We ran r2SCAN+U on Fe6O7F5 in C2, No. 5 (at T = 300 K) and found that its cubic anharmonicity of the forces at classical thermal amplitudes as a percentage of the harmonic term is 16, its 100 × τ_4ph⁻¹/τ_total⁻¹ for heat-carrying modes is 8 and its 100 × κC/(κP + κC) is 11. When GaInSbP in P4/nmm, No. 129 is calculated with HISS, the atomic volume is 22.6 Å³ per atom. When the (110) facet of NaCl-type indium(III) arsenide (4.0 Å thick layer) is calculated with vdW-DF-cx, the density of electronic states g(E) within roughly 0.2 eV on either side of the Fermi level is 0.365 states/eV per atom. We ran r2SCAN on YSc4Al2 in R-3m and found that its unscreened Drude plasma energy is 1.86 eV, its minimum unscreened plasma energy over polarizations is 1.45 eV, its energy of the lowest plasmon mode is 13.52 eV, its solar absorptance αs (opaque) is 45 %, its visible light transmittance of a 10 nm film is 23 % and its width of the hyperbolic frequency range is 0.00 eV. When the junction between InAlN (25% In) and AlGaN (25% Al) on a (10−10) GaN substrate is calculated with HSE06 + spin-orbit coupling, the calculated energy gap of In0.25Al0.75N is 3.597 eV and the calculated energy gap of Al0.25Ga0.75N is 3.620 eV. When Cr at the Ga position (Cr_Ga) in monoclinic calcium gallate is calculated with HSE06, the transition level ε(+3/+2) measured from the VBM is 0.52 eV, the transition level ε(+3/+2) measured down from the CBM is 4.37 eV, the transition level ε(+2/+1) measured from the VBM is 1.05 eV, the transition level ε(+2/+1) measured down from the CBM is 3.83 eV, the transition level ε(+1/0) measured from the VBM is 3.21 eV and the donor ionization energy (+1/0) is 1.67 eV. We ran HSEsol on Mg3CdTe8 in R-3 and found that its high-frequency dielectric constant is 9.30, its minimum optical phonon frequency at q = 0 is 46 cm^-1 and its highest phonon frequency at Γ with the non-analytical term correction is 256 cm^-1. We ran r2SCAN on the (001) facet of scandium hafnium antimonide ScHfSb in P4/nmm, No. 129 (Sc-terminated, with Sb beneath) and found that its scalar surface stress ½ Tr f (positive if tensile) is -0.4 N/m. We ran a dielectric-dependent hybrid + spin-orbit coupling on KTa0.25Nb0.75O3/PbTiO3 on KTa0.25Nb0.75O3(001) and found that its valence band offset Ev(KTa0.25Nb0.75O3) − Ev(PbTiO3) is -1.054 eV, its calculated energy gap of KTa0.25Nb0.75O3 is 3.019 eV and its calculated energy gap of PbTiO3 is 2.360 eV. When p-type transport in cubic double perovskite AlSr2SbO6 is calculated with HSE06 + spin-orbit coupling, the thermopower at 600 K for a doping level of 1e+18 cm⁻³ is 787 μV/K, the thermopower at 600 K for a doping level of 1e+19 cm⁻³ is 588 μV/K, the thermopower at 600 K for a doping level of 1e+20 cm⁻³ is 391 μV/K and the thermopower at 600 K for a doping level of 1e+21 cm⁻³ is 199 μV/K. We ran r2SCAN+rVV10 with HSE06 band edges on As on Sn's site in chalcopyrite MgSnAs2 in I-42d and found that its number of singly occupied orbitals in the +1 charge state is 0.00, its number of singly occupied orbitals in the 0 charge state is 1 and its number of singly occupied orbitals in the -1 charge state is 0.00. When LiBr·H2O in Cmcm, No. 63 is calculated with r2SCAN, the O 2p orbital occupancy per atom is 5.1, the occupied O 2p band centre relative to the VBM is -4.84 eV, the H 1s orbital occupancy per atom is 0.4, the occupied H 1s band centre relative to the VBM is -7.28 eV, the Br 4p orbital occupancy per atom is 5.7 and the occupied Br 4p band centre relative to the VBM is -0.90 eV. We ran r2SCAN on the Lu-Ag compound LuAg4 in I4/m, No. 87 and found that its shear modulus μ is 33.8 GPa, its elastic modulus is 91.0 GPa, its Poisson's ratio is 0.35, its density is 10.8 g cm⁻³, its hydrostatic bulk modulus is 98.2 GPa and its universal anisotropy index A^U is 1.9. When Lu3Ga5O12 garnet is calculated with the study of doping limits (r2SCAN, against HSE06's band edges), the n-type Fermi-level limit below EC is 0.13 eV and the p-type Fermi-level pinning energy above the valence-band maximum is 0.94 eV. When Mn2Pd6Sb in C2/m is calculated with r2SCAN, the N(EF) is 0.56 per eV per atom. When the lithium thallium cadmium bromide Li3Tl3CdBr8 in R-3m, No. 166 is calculated with r2SCAN+rVV10, the EFG Vzz (Cd) is 1.29 ×10²¹ V/m² and the ηQ(Cd) is 0.00.